First-principles data

BaMgRuP (P4/nmm) by r²SCAN+rVV10 → avg. Bader charge (Ba) 1.19 e, avg. Bader charge (Mg) -0.33 e, avg. Bader charge (Ru) -0.16 e, avg. Bader charge (P) -0.70 e
C₁₆H₂₆NiO₂S₄ (P1̄, #2) by r²SCAN+rVV10 → magnitude of the O quadrupole coupling constant 8.97 MHz, highest ν_NQR(O) 2.65 MHz
BaZnOTe (Cmcm, #63) by HSE06 → computed smallest direct gap 2.540 eV
cubic Mo₃Ge(100)/cubic CaO(100) junction by r²SCAN+rVV10 → shortest nearest-neighbor distance across the interface 2.06 Å, dipole potential step across the interface 2.44 eV